{"formula": "monoclinic RbTlAgCl₆", "sg": "C2", "xc": "r2SCAN+rVV10 shifted to the HSE06 gap", "refractive index at 589 nm (at 33° from c)": 1.87, "refractive index at 589 nm (at 39° from a)": 2.13, "refractive index at 589 nm (nearly perpendicular to the ac plane)": 2.19}
{"formula": "tetragonal HgGeSb₂", "sg": "I-42d", "xc": "r2SCAN+SOC", "density of states within about 0.2 eV of the Fermi level [states/eV per atom]": 0.048}
{"formula": "Sc3Pd2In3", "sg": "P-62m", "case": "(10-10) surface", "xc": "the study of adsorption in HSE06 (starting from r2SCAN's structures)", "adsorption energy of O by HSE06 [eV]": -2.329}
{"formula": "triclinic Ag₂CuPuCl₈", "sg": "P-1", "xc": "r2SCAN+U+rVV10", "energy above hull [meV/atom]": 36, "density [g/cm³]": 4.66, "formation energy with spin-orbit coupling [eV/atom]": -1.226}